K3 Pa1 Pu2 Te6 in C2/m, monoclinic; r2SCAN+rVV10; magnitude of m_s(Pa) with SOC 1.10 μ_B; magnitude of m_s(Pu) with SOC 5.04 μ_B; total spin moment M_spin with spin–orbit coupling (SOC) 11.62 μB per formula unit
Ga3 Sn2 in R-3m, rhombohedral; r²SCAN; real dielectric function ε_1(633 nm) -47; absorptive part ε_2 of the complex permittivity for 633 nm light 21
K1 Np1 O8 S2(010) surface in P-1, triclinic, O-terminated, with O and K beneath, from the bulk band edges; HSE06; surface ionization energy 5.84 eV
Hf8 N12 Sc1 Ti1 in P2/m, monoclinic; r²SCAN; net magnetic moment μ 0.00 μB per atom
Ga1 Pt1 in Pnma, orthorhombic; r²SCAN; bulk modulus 109 GPa
As1 Te2 Tl1 in R3m, rhombohedral; r2SCAN+rVV10; ΔE_f -0.12 eV per atom
Ru1−xTix (x = 0.5) in P63/mmc, hexagonal, random mixed crystal; r²SCAN (remark: The cell didn't keep the structure that is given, since the atoms of one kind of site moved 0.44 Å together, its atoms lie 0.43 Å (rms) from their sites and it was strained by 11%, so its values are those of a distorted form); ΔE_f -0.36 eV per atom
B6 Ge1 O18 Sr3 Ti2 in P-1, triclinic; r²SCAN; net magnetic moment μ 0.00 μB per atom
SrSn2Cl6·5H2O in C2/c, monoclinic, N_O defect, 8f (0.18, 0.07, 0.32), at equilibrium with the competing phases the host would decompose into; r2SCAN+rVV10 with HSE06 band edges; defect formation energy of the +1 charge state for E_F at the valence band edge 0.75 eV; defect formation energy of the 0 charge state for E_F at the valence band edge 2.71 eV; defect formation energy of the -1 charge state for E_F at the valence band edge 3.98 eV
Th2NiB10 in Pbam, (100) surface, ending in half a plane of ThB2 over B and, on the other side, ending in half a plane of ThB2 over ThB2; r²SCAN; mean surface excess energy per unit area 2.42 J/m2; mean direction-averaged surface stress (tensile positive) 1.3 N/m
MnNi9Sn2 in P4/mmm; r²SCAN; saturation magnetisation μ_0M_s 0.54 T; degree of spin polarisation at the Fermi energy -49 %
Bi2 Pb1 S4 in R-3m, rhombohedral; r2SCAN+rVV10; ΔE_f -0.54 eV per atom
ZnInGaO4 (indium gallium zinc oxide) in R3m, rhombohedral, Nb_Ga defect; r2SCAN with HSE06 band edges (remark: further charges may be stable); zero-phonon energy for hole capture at a centre of charge +1 2.62 eV; Franck–Condon shift for hole capture at charge +1 0.89 eV; mean phonon energy ħω for hole capture at q = +1 77 meV; lower limit on the Huang–Rhys factor for hole capture by a center of charge +1 11.5
Bi2 Ga1 O7 Ta1 in Imma, orthorhombic; r²SCAN; theoretical smallest direct band-gap energy E_g,dir 2.49 eV; theoretical E_gap with SO coupling 1.96 eV
MgAl2O4 (magnesium aluminum oxide) in Cm, monoclinic; r2SCAN+SOC; r2SCAN+SOC band gap 5.46 eV
Ag1 Ga1 Y2 in P21/m, monoclinic; r²SCAN; ρ_calc 6.05 g cm⁻³; E_coh 3.99 eV per atom; DOS at E_F 0.521 per eV per atom
At1 Te4 V1 in P-1, triclinic; r2SCAN+rVV10; magnitude of m_s(V) with SOC 1.38 μ_B
Hf1 O3 Y2 in I4/mmm, tetragonal; HISS; theoretical electronic band gap 0.00 eV
chalcopyrite CuBSe2; r²SCAN; nearest-neighbour bond length d(B–Se) 2.09 Å; nearest-neighbour bond length d(Cu–Se) 2.38 Å
Ga2 P4 Sr3 in Pnnm, orthorhombic; r2SCAN+SOC (remark: The undoped crystal's own electrons and holes change the coefficient by 10 μV/K or more up to 10¹⁹ per cm³ at 900 K, and the second set's often at heavier doping and lower temperature too. Those values hang on the gap, and on giving electrons and holes the same relaxation time. r2SCAN usually makes a gap too narrow. HSE06 gives these bands a gap of 1.20 eV); undoped thermopower at 600 K with ∇T along a -531 μV/K; undoped thermopower at 900 K with ∇T along a -322 μV/K; Seebeck coefficient S_b of the undoped material at 600 K 356 μV/K; Seebeck coefficient S_b of the undoped material at 900 K 214 μV/K; undoped c-axis Seebeck coefficient at 600 K -203 μV/K; undoped c-axis Seebeck coefficient at 900 K -181 μV/K
V2GeSi3 in Amm2; PET-MAD-S 1.6 (machine-learned potential); ΔE_f -0.28 eV per atom
amorphous Ga28As36S36; r2SCAN+rVV10 (remark: a learned potential made the glass; this method failed its lab check; its conductivities tend to be low); Allen-Feldman thermal conductivity at room temperature 0.235 W/(m·K); 300 K thermal diffusivity 0.147 mm²/s
Hg1 Mg1 S2 in Pmc21, orthorhombic; PET-OMat-S+D3(BJ) (machine-learned potential); ΔE_f -0.84 eV per atom
Ba1 Pd5 Sb3 in Cmcm, orthorhombic; r²SCAN; cell volume per atom 21.7 Å3/atom